Calculated properties

Within HSE06 hybrid DFT, Ge2SSe (I41/amd) (pressure: 2 GPa) is found to have a lowest optical phonon at the zone centre (negative if imaginary) of -128.9 cm⁻¹. Within BEEF-vdW, BaGdO2 (R-3m) is found to have a density of 7.54 g/cm³, an energy above competing phases of 90 meV/atom and a states at Fermi level of 0.52 per eV per atom.